Compound & Space group & Theory & Remark & Result \\
\hline
TaZrMn$_4$ & F$\bar{4}$3m & rev-vdW-DF2+SOC & another spin order may be lower & net magnetic moment 2.66 μB per formula unit \\
MnNi$_2$Cu & Cmmm & DFT-LDA & not the ground state; doubtful & total magnetic moment 2.84 μB per formula unit \\
Rb2NaRhF6 & Fm-3m & r2SCAN+rVV10 & - & total moment μ$_{tot}$ 0.00 μB per formula unit \\
Ca$_3$B$_2$N$_4$ & R$\bar{3}$ & r²SCAN & - & net magnetic moment 0.00 μB/formula unit \\